Computed values

## Na2Be2AsSb (P-6m2)
LDA (VWN) results
harmonic average of the effective mass of holes over crystal directions: 0.306 m0

## ZnO (F-43m)
rSCAN results
harmonic average of the effective mass of holes over crystal directions: 0.503 m0
measured: ZnO (P63mc): hole mass = 0.59 m_e (overall value)